Computed values

DFT (r2SCAN) predicts that a random mixed crystal of AgAl0.1In0.9O2 (space group R-3m, rhombohedral) has a volume of 14.3 Å³ per atom.